Computed values

Cr1 Ge1 S3 (space group P21/m); r2SCAN+rVV10 (remark: without LO-TO splitting); ω_max(Γ): 351 cm-1